MgO(001) with a Co(0001) overlayer by r²SCAN+rVV10 -> spacing 2.52 Å
rutile-structured SiO2(100) with an In(101) overlayer by r²SCAN+rVV10 -> spacing 3.16 Å
Mo(110) on IrSi(011) (MnP structure) by r²SCAN+rVV10 -> spacing 1.89 Å
baddeleyite-structured ZrO2(001) with a TiAl(101) overlayer by r²SCAN+rVV10 -> spacing 1.36 Å
Cu3Au(111) on LiTaO3(10−10) (lithium niobate structure) by r²SCAN+rVV10 -> spacing 1.94 Å
Al-terminated LiAlO2(101) with a NiAl(110) overlayer by r²SCAN+rVV10 -> spacing 1.67 Å
W(110) on Al2O3(01−12) (corundum structure) by r²SCAN+rVV10 -> spacing 1.98 Å
polar orthorhombic hafnia-structured HfO2(110) with an In(101) overlayer by r²SCAN+rVV10 -> spacing 2.45 Å
C49-structured TiSi2(111) with a Fe(110) overlayer by r²SCAN+rVV10 -> spacing 1.66 Å
ZrSiO4(101) with an Au(111) overlayer by r²SCAN+rVV10 -> spacing 2.56 Å